When holes in ErAl3(BO3)4 (R32) is calculated with r²SCAN + SOC (remark: The holes are so heavy that they may hop rather than move in bands, which the calculation assumes), the Seebeck coefficient α for a doping density of 1e+18/cm³ at 900 K is 966 μV K⁻¹, the Seebeck coefficient α for a doping density of 1e+19/cm³ at 900 K is 768 μV K⁻¹, the Seebeck coefficient α for a doping density of 1e+20/cm³ at 900 K is 569 μV K⁻¹ and the Seebeck coefficient α for a doping density of 1e+21/cm³ at 900 K is 373 μV K⁻¹. We ran HSE06 + SOC on holes in Au3SnP7 (P21/m) and found that its Seebeck coefficient α for a doping density of 1e+18/cm³ at 900 K is -15 μV K⁻¹, its Seebeck coefficient α for a doping density of 1e+19/cm³ at 900 K is 256 μV K⁻¹, its Seebeck coefficient α for a doping density of 1e+20/cm³ at 900 K is 228 μV K⁻¹ and its Seebeck coefficient α for a doping density of 1e+21/cm³ at 900 K is 68 μV K⁻¹. When electrons in YBi2InO6 (P21/c) is calculated with HSE06 + SOC, the Seebeck coefficient α for a doping density of 1e+18/cm³ at 900 K is -741 μV K⁻¹, the Seebeck coefficient α for a doping density of 1e+19/cm³ at 900 K is -543 μV K⁻¹, the Seebeck coefficient α for a doping density of 1e+20/cm³ at 900 K is -345 μV K⁻¹ and the Seebeck coefficient α for a doping density of 1e+21/cm³ at 900 K is -156 μV K⁻¹. When electrons in strontium metaphosphate (P21/c) is calculated with HSE06 + SOC, the Seebeck coefficient α for a doping density of 1e+18/cm³ at 900 K is -551 μV K⁻¹, the Seebeck coefficient α for a doping density of 1e+19/cm³ at 900 K is -354 μV K⁻¹ and the Seebeck coefficient α for a doping density of 1e+20/cm³ at 900 K is -171 μV K⁻¹. When electrons in zinc hexafluoroantimonate (P-1) is calculated with HSE06 + SOC, the Seebeck coefficient α for a doping density of 1e+18/cm³ at 900 K is -585 μV K⁻¹, the Seebeck coefficient α for a doping density of 1e+19/cm³ at 900 K is -388 μV K⁻¹, the Seebeck coefficient α for a doping density of 1e+20/cm³ at 900 K is -199 μV K⁻¹ and the Seebeck coefficient α for a doping density of 1e+21/cm³ at 900 K is -57 μV K⁻¹. When electrons in CaGa2TeO6 (C2/c) is calculated with HSE06 + SOC, the Seebeck coefficient α for a doping density of 1e+18/cm³ at 900 K is -730 μV K⁻¹, the Seebeck coefficient α for a doping density of 1e+19/cm³ at 900 K is -531 μV K⁻¹, the Seebeck coefficient α for a doping density of 1e+20/cm³ at 900 K is -333 μV K⁻¹ and the Seebeck coefficient α for a doping density of 1e+21/cm³ at 900 K is -134 μV K⁻¹. When holes in zinc oxysulphate (P21/m) is calculated with HSE06 + SOC, the Seebeck coefficient α for a doping density of 1e+18/cm³ at 900 K is 746 μV K⁻¹, the Seebeck coefficient α for a doping density of 1e+19/cm³ at 900 K is 548 μV K⁻¹, the Seebeck coefficient α for a doping density of 1e+20/cm³ at 900 K is 350 μV K⁻¹ and the Seebeck coefficient α for a doping density of 1e+21/cm³ at 900 K is 158 μV K⁻¹. We ran r²SCAN + SOC on holes in beta-gallium mononitride and found that its Seebeck coefficient α for a doping density of 1e+18/cm³ at 900 K is 771 μV K⁻¹, its Seebeck coefficient α for a doping density of 1e+19/cm³ at 900 K is 573 μV K⁻¹, its Seebeck coefficient α for a doping density of 1e+20/cm³ at 900 K is 376 μV K⁻¹ and its Seebeck coefficient α for a doping density of 1e+21/cm³ at 900 K is 188 μV K⁻¹.